Compound; Space group; Functional; Result
Hg6 S5 Se1; P3m1; PET-MAD-S 1.6 (machine-learned potential); "unit cell volume (Z = 1) 321.0 Å³; volume per atom 26.75 Å³"
Y3Co2Si7; Cmmm; r2SCAN; "unit cell volume 395.0 Å³; number of formula units Z 2"
Ge1 O4 Ti1; I-4m2; rigid-ion Morse (force field); conventional cell volume (12 atoms) 129.5 Å³
Ge1 O4 Si1; Cmmm; GAM; "unit cell volume 106.6 Å³; number of formula units Z 2"
alpha-quartz GeO2; P3221; rigid-ion Morse (force field); cell volume (Z = 3) 149.6 Å³
As2 Ga4 N1 P1; Pm; PET-MAD-S 1.6 (machine-learned potential); "unit-cell volume 152.2 Å³; number of atoms in the cell 8; volume per atom 19.03 Å³"
As1 Ga5 P2 Sb2; Imm2; PBEsol; unit cell volume (20 atoms) 475.6 Å³
Cd5 Mg1 Sn2 Zn4; I4/mmm; PBEsol; "unit cell volume (24 atoms) 473.6 Å³; volume per atom 19.73 Å³"